Calculated properties

Within r2SCAN, monoclinic NiLa$_{2}$Ge$_{2}$ [C2/m] is found to have a density of states at the Fermi level of 0.69 per eV per atom.
Within LDA, a (010) film of TlF (about 9 Å thick, with In for the outermost Tl) is found to have a computed electronic band gap of 2.24 eV.